{"compound": "La6FeGa2", "space_group": "No. 189", "method": "r2SCAN + SOC", "MCA constant [MJ/m³]": -0.033, "magnetocrystalline anisotropy energy [meV per magnetic atom]": -0.054}
{"compound": "CrFe2Pd9", "space_group": "P4/mmm", "method": "r2SCAN + SOC", "MCA constant [MJ/m³]": -0.63, "magnetocrystalline anisotropy energy [meV per magnetic atom]": -0.23, "μ₀M_spin [T]": 0.37}
{"compound": "FePt3Zn", "space_group": "No. 15", "method": "r2SCAN + SOC", "MCA constant [MJ/m³]": 1.97, "magnetocrystalline anisotropy energy [meV per magnetic atom]": 0.89, "anisotropy field [T]": 7.8, "magnetic hardness parameter κ": 2.48, "BH_max limit [kJ/m³]": 80, "μ₀M_spin [T]": 0.64}
{"compound": "Fe8Co2Si", "space_group": "No. 12", "method": "r2SCAN + SOC", "MCA constant [MJ/m³]": 0.88, "magnetocrystalline anisotropy energy [meV per magnetic atom]": 0.069, "anisotropy field [T]": 0.98, "magnetic hardness parameter κ": 0.47, "BH_max limit [kJ/m³]": 992, "μ₀M_spin [T]": 2.25}
{"compound": "VAl", "space_group": "Cmmm", "method": "r2SCAN + SOC", "MCA constant [MJ/m³]": 0.21, "magnetocrystalline anisotropy energy [meV per magnetic atom]": 0.037}
{"compound": "Ti6MnGa2", "space_group": "No. 189", "method": "r2SCAN + SOC", "MCA constant [MJ/m³]": 0.0090, "magnetocrystalline anisotropy energy [meV per magnetic atom]": 0.0081}
{"compound": "Mn2Pd3Pt3", "space_group": "Pmmm", "method": "r2SCAN + SOC", "MCA constant [MJ/m³]": 0.55}
{"compound": "MnCl2·4H2O", "space_group": "No. 14", "method": "r2SCAN + SOC", "MCA constant [MJ/m³]": 0.040, "magnetocrystalline anisotropy energy [meV per magnetic atom]": 0.038}
{"compound": "Mn3Pd12Ge", "space_group": "No. 123", "method": "r2SCAN + SOC", "MCA constant [MJ/m³]": -0.25, "magnetocrystalline anisotropy energy [meV per magnetic atom]": -0.12, "μ₀M_spin [T]": 0.73}
{"compound": "Fe2Pd4Au3", "space_group": "No. 12", "method": "r2SCAN + SOC", "MCA constant [MJ/m³]": 1.10, "magnetocrystalline anisotropy energy [meV per magnetic atom]": 0.47, "anisotropy field [T]": 4.3, "magnetic hardness parameter κ": 1.85, "BH_max limit [kJ/m³]": 81, "μ₀M_spin [T]": 0.64}
{"compound": "Hf3Mn2In3", "space_group": "No. 189", "method": "r2SCAN + SOC", "MCA constant [MJ/m³]": 2.31, "magnetocrystalline anisotropy energy [meV per magnetic atom]": 1.1, "anisotropy field [T]": 16, "magnetic hardness parameter κ": 4.79, "BH_max limit [kJ/m³]": 25, "μ₀M_spin [T]": 0.36}
{"compound": "Sc2FePt3Si4", "space_group": "No. 115", "method": "r2SCAN + SOC", "MCA constant [MJ/m³]": 1.19, "magnetocrystalline anisotropy energy [meV per magnetic atom]": 1.2}